compound  symmetry  theory  result
Y4PtS3  #65  r²SCAN  interband imaginary permittivity ε″ at 3 eV 4.8; interband imaginary permittivity ε″ at 5 eV 5.4
Li3MgHg2  #164  r²SCAN  interband imaginary permittivity ε″ at 0.5 eV 51; interband imaginary permittivity ε″ at 0.75 eV 39; interband imaginary permittivity ε″ at 1 eV 39; interband imaginary permittivity ε″ at 1.25 eV 33; interband imaginary permittivity ε″ at 1.5 eV 23; interband imaginary permittivity ε″ at 2 eV 14
ThAm2O6  #164  r²SCAN  interband imaginary permittivity ε″ at 3 eV 1.1; interband imaginary permittivity ε″ at 5 eV 3.9
ScHf3Cu2  #99  r²SCAN  interband imaginary permittivity ε″ at 0.5 eV 50; interband imaginary permittivity ε″ at 0.75 eV 37; interband imaginary permittivity ε″ at 1 eV 38; interband imaginary permittivity ε″ at 1.25 eV 35; interband imaginary permittivity ε″ at 1.5 eV 26; interband imaginary permittivity ε″ at 2 eV 19
Ti2VRh5  #55  r²SCAN  interband imaginary permittivity ε″ at 3 eV 32; interband imaginary permittivity ε″ at 5 eV 9.8
ordered Hf0.25Ti0.75Pd3  #123  r²SCAN  interband imaginary permittivity ε″ at 0.5 eV 16; interband imaginary permittivity ε″ at 0.75 eV 15; interband imaginary permittivity ε″ at 1 eV 21; interband imaginary permittivity ε″ at 1.25 eV 28; interband imaginary permittivity ε″ at 1.5 eV 45; interband imaginary permittivity ε″ at 2 eV 50
Pd4Cu4Au3  #71  r²SCAN  interband imaginary permittivity ε″ at 0.5 eV 61; interband imaginary permittivity ε″ at 0.75 eV 24; interband imaginary permittivity ε″ at 1 eV 25; interband imaginary permittivity ε″ at 1.25 eV 23; interband imaginary permittivity ε″ at 1.5 eV 21; interband imaginary permittivity ε″ at 2 eV 14
Zr8Pd3In  #123  r²SCAN  interband imaginary permittivity ε″ at 3 eV 13; interband imaginary permittivity ε″ at 5 eV 9.6
Ca2Pd2Pt6P  #38  r²SCAN  interband imaginary permittivity ε″ at 3 eV 12; interband imaginary permittivity ε″ at 5 eV 5.3
Nb2Ni2Au  #127  r²SCAN  interband imaginary permittivity ε″ at 3 eV 23; interband imaginary permittivity ε″ at 5 eV 10
PtCu5Al6  #71  r²SCAN  interband imaginary permittivity ε″ at 3 eV 14; interband imaginary permittivity ε″ at 5 eV 5.6
BaNiRhSb2  I-4m2  r²SCAN  interband imaginary permittivity ε″ at 0.5 eV 28; interband imaginary permittivity ε″ at 0.75 eV 21; interband imaginary permittivity ε″ at 1 eV 24; interband imaginary permittivity ε″ at 1.25 eV 22; interband imaginary permittivity ε″ at 1.5 eV 12; interband imaginary permittivity ε″ at 2 eV 9.5
V2MnNiIr2Al2  P-4m2  r²SCAN  interband imaginary permittivity ε″ at 3 eV 18; interband imaginary permittivity ε″ at 5 eV 9.6
CoRuIr  #44  r²SCAN  interband imaginary permittivity ε″ at 3 eV 21; interband imaginary permittivity ε″ at 5 eV 6.8
La2Ni3AuSb4  P-4m2  r²SCAN  interband imaginary permittivity ε″ at 3 eV 12; interband imaginary permittivity ε″ at 5 eV 8.6
RhInGe  #189  r²SCAN  interband imaginary permittivity ε″ at 3 eV 14; interband imaginary permittivity ε″ at 5 eV 12